DFT results

Sr2RhCu2 in #71 was studied in r²SCAN, where its elastic constant (C44) equals 19.8 GPa, its elastic constant (C55) equals 12.2 GPa and its elastic constant (C66) equals 43.4 GPa.

Na2H2P2O7·6H2O in #15 was studied in r2SCAN+rVV10, where its elastic constant (C44) equals 14.5 GPa, its elastic constant (C55) equals 15.0 GPa, its elastic constant (C66) equals 12.2 GPa, its elastic constant (C15) equals 4.3 GPa, its elastic constant (C25) equals 1.2 GPa and its elastic constant (C35) equals 0.4 GPa.

Within r²SCAN, Sc6C2PS3 in #12 is found to have an elastic constant (C11) of 242 GPa, an elastic constant (C12) of 60.4 GPa, an elastic constant (C13) of 61.2 GPa, an elastic constant (C22) of 242 GPa, an elastic constant (C23) of 60.4 GPa and an elastic constant (C33) of 225 GPa.

Within r²SCAN, scheelite DyVO4 is found to have an elastic constant (C11) of 266 GPa, an elastic constant (C12) of 133 GPa, an elastic constant (C13) of 108 GPa, an elastic constant (C33) of 232 GPa, an elastic constant (C44) of 63.4 GPa and an elastic constant (C66) of 79.2 GPa.